Computed values

* Ca2BaS3 (P-3m1): GGA-PBEsol unit cell volume 151.6 Å³, number of atoms in the cell 6
* InNi21FeSi6 (F-43m): GGA-PBE volume of the conventional unit cell (Z = 4) 1383 Å³
* GeIn2S4 (I-4m2): r²SCAN unit cell volume 302.7 Å³, number of formula units Z 2
* ZrFe2Si2 (I4/mmm): LAK cell volume 138.8 Å³, number of formula units Z 2, volume per atom 13.88 Å³